vdW-DF-cx run on MgRuIn [Amm2] finished: cell volume (12 atoms) = 202.8 Å³
DFT (r2SCAN) run on SnGeSi2O8 [P1] finished: volume of the unit cell = 213.2 Å³, number of formula units Z = 1
PBE+D3(BJ) run on monoclinic indium monoselenide [C2/m] finished: volume of the unit cell = 207.3 Å³, number of atoms in the cell = 8
r2SCANh run on Cd15PbGe8Si8P32 [P1] finished: conventional cell volume (Z = 1) = 1403 Å³